{"formula": "Cd₅CaAs₄", "sg": "P-3m1", "xc": "PET-MAD-S 1.6 (machine-learned potential)", "cell volume V (10 atoms) [Å³]": 237.1, "volume per atom [Å³]": 23.71}
{"formula": "AgLiNaF₆", "sg": "P-31c", "xc": "OFR2", "unit cell volume (18 atoms) [Å³]": 225.6}
{"formula": "cubic NbKO₃", "xc": "r²SCAN", "unit cell volume [Å³]": 63.80, "number of formula units Z": 1, "volume per atom [Å³]": 12.76}
{"formula": "GaAlMn₂Ge₂", "sg": "Imma", "xc": "LDA", "volume of the unit cell (24 atoms) [Å³]": 338.5}
{"formula": "ZrIn₂C", "sg": "P6₃/mmc", "xc": "PBEsol", "unit-cell volume (Z = 2) [Å³]": 145.9}
{"formula": "MoGd₂O₆", "sg": "I4₁/acd", "xc": "r²SCAN", "unit cell volume [Å³]": 961.9, "number of atoms in the cell": 72, "volume per atom [Å³]": 13.36}
{"formula": "PrSeI", "sg": "Pnma", "xc": "PBE", "conventional cell volume [Å³]": 375.2, "number of atoms in the cell": 12, "volume per atom [Å³]": 31.27}
{"formula": "NbTaZr", "sg": "P3m1", "xc": "PET-OMat-S (machine-learned potential)", "unit cell volume [Å³]": 58.99, "number of atoms in the cell": 3, "volume per atom [Å³]": 19.66}
{"formula": "W₄MoZr", "sg": "F-43m", "xc": "r²SCAN", "cell volume [Å³]": 422.0, "number of atoms in the cell": 24, "volume per atom [Å³]": 17.58}
{"formula": "SnCuPd", "sg": "Pnma", "xc": "r²SCAN", "unit cell volume (Z = 4) [Å³]": 192.7}
{"formula": "SnSrSO₆", "sg": "P312", "xc": "r²SCAN", "cell volume V (Z = 1) [Å³]": 115.5, "volume per atom [Å³]": 12.83}
{"formula": "Th₄AuSe₃", "sg": "I4/mmm", "xc": "r2SCAN+rVV10", "cell volume V (Z = 2) [Å³]": 427.7, "volume per atom [Å³]": 26.73}
{"formula": "PtMgLiGe", "sg": "F-43m", "xc": "r²SCAN", "unit-cell volume (16 atoms) [Å³]": 237.4}
{"formula": "Ni₅Gd₂Si₄", "sg": "C2/m", "xc": "PBE+U", "unit cell volume [Å³]": 332.9, "number of atoms in the cell": 22}
{"formula": "Cu3Ga", "sg": "Fm-3m", "xc": "r2SCAN+SOC", "unit cell volume [Å³]": 194.5, "number of atoms in the cell": 16}
{"formula": "stishovite (SiO₂)", "xc": "non-SCC DFTB (tight binding)", "volume of the conventional unit cell (Z = 2) [Å³]": 44.88, "volume per atom [Å³]": 7.480}
{"formula": "Al₂O₃", "sg": "R-3", "xc": "PET-OMat-S (machine-learned potential)", "conventional cell volume (hexagonal axes, 30 atoms) [Å³]": 276.5, "volume per atom [Å³]": 9.218}
{"formula": "Al₂GaSb₃", "sg": "Imm2", "xc": "TM", "volume of the unit cell [Å³]": 344.6, "number of formula units Z": 2}
{"formula": "GaPt₂Lu₂", "sg": "C2/m", "xc": "HSE06", "conventional cell volume [Å³]": 199.3, "number of atoms in the cell": 10}
{"formula": "BiAgSrBa", "sg": "F-43m", "xc": "rSCAN", "unit cell volume [Å³]": 561.9, "number of formula units Z": 4, "volume per atom [Å³]": 35.12}
{"formula": "ZnLu₂O₂I₄", "sg": "P-4m2", "xc": "r²SCAN", "unit cell volume (Z = 1) [Å³]": 250.9, "volume per atom [Å³]": 27.88}
{"formula": "SnNiPd₂", "sg": "P4/mmm", "xc": "r²SCAN", "unit-cell volume [Å³]": 60.02, "number of atoms in the cell": 4, "volume per atom [Å³]": 15.01}
{"formula": "ordered HgS₀.₅Se₀.₅", "sg": "P3m1", "xc": "PBEsol", "unit-cell volume (4 atoms) [Å³]": 109.0}
{"formula": "Zn₂CdMgO₄", "sg": "Pm", "xc": "PBE", "volume of the conventional unit cell [Å³]": 107.2, "number of atoms in the cell": 8}